DFT results

According to r²SCAN+rVV10, Y8GeSb4Se3 (R-3m) has an ε_1 at 633 nm of 7.0 and an imaginary part of the dielectric function at 633 nm of 8.6.

According to r²SCAN, Sc2ZnIn3 (Fmmm) has an ε_1 at 633 nm of 0.46 and an imaginary part of the dielectric function at 633 nm of 23.

At the r²SCAN level, Sr2Ag3Zn5 (P-4m2) shows an ε_1 at 633 nm of -19 and an imaginary part of the dielectric function at 633 nm of 13.

According to r²SCAN, Ag6Au5Ga (C2/m) has an ε_1 at 633 nm of -16 and an imaginary part of the dielectric function at 633 nm of 4.7.

At the r²SCAN level, Mg2Ag3Al (Cmcm) shows an ε_1 at 633 nm of -4.7 and an imaginary part of the dielectric function at 633 nm of 25.

At the r²SCAN level, YHfZr2N4 (R3m) shows an ε_1 at 633 nm of -11 and an imaginary part of the dielectric function at 633 nm of 1.9.

At the r²SCAN level, Ta2Pd3Pt4 (C2/m) shows an ε_1 at 633 nm of 11 and an imaginary part of the dielectric function at 633 nm of 27.

According to r²SCAN, CaPd2In2 (P4/nmm) has an ε_1 at 633 nm of -12 and an imaginary part of the dielectric function at 633 nm of 10.

According to r²SCAN, RhGe2 (I4/mcm) has an ε_1 at 633 nm of -1.6 and an imaginary part of the dielectric function at 633 nm of 21.

According to r²SCAN, CaPd7Sb2 (I4/mmm) has an ε_1 at 633 nm of -3.7 and an imaginary part of the dielectric function at 633 nm of 19.

At the r²SCAN level, CaGe (Cmcm) shows an ε_1 at 633 nm of 13 and an imaginary part of the dielectric function at 633 nm of 6.9.

At the r²SCAN level, Y6BiP2S3 (C2/m) shows an ε_1 at 633 nm of 3.6 and an imaginary part of the dielectric function at 633 nm of 3.5.

According to r²SCAN, MgHf2Au6 (C2/m) has an ε_1 at 633 nm of 4.1 and an imaginary part of the dielectric function at 633 nm of 17.

At the r²SCAN level, MnGaSi (I4/mmm) shows an ε_1 at 633 nm of 14 and an imaginary part of the dielectric function at 633 nm of 7.3.

At the r²SCAN level, W2Mn3Co (R-3m) shows an ε_1 at 633 nm of 4.8 and an imaginary part of the dielectric function at 633 nm of 33.

At the r²SCAN level, Fe2CoAl (Immm) shows an ε_1 at 633 nm of -0.47 and an imaginary part of the dielectric function at 633 nm of 16.

At the r²SCAN level, MgIn15Sn4 (P4/mmm) shows an ε_1 at 633 nm of -41 and an imaginary part of the dielectric function at 633 nm of 19.

At the r²SCAN level, LaRu2Zn2C (P4/mmm) shows an ε_1 at 633 nm of 0.98 and an imaginary part of the dielectric function at 633 nm of 17.

At the r²SCAN level, PtZnBi (F-43m) shows an ε_1 at 633 nm of 2.4 and an imaginary part of the dielectric function at 633 nm of 18.

At the r²SCAN level, LaPt7Sb2P2 (I4/mmm) shows an ε_1 at 633 nm of -2.5 and an imaginary part of the dielectric function at 633 nm of 22.

At the r²SCAN level, Ag3Zn3Al2 (C2/m) shows an ε_1 at 633 nm of -14 and an imaginary part of the dielectric function at 633 nm of 27.

According to r²SCAN, Pd4AuTe (Cmmm) has an ε_1 at 633 nm of -7.1 and an imaginary part of the dielectric function at 633 nm of 21.

At the r²SCAN level, LuRu2Si2 (I4/mmm) shows an ε_1 at 633 nm of 5.9 and an imaginary part of the dielectric function at 633 nm of 15.

At the r²SCAN level, Sc5SeS5 (C2/m) shows an ε_1 at 633 nm of 0.26 and an imaginary part of the dielectric function at 633 nm of 1.6.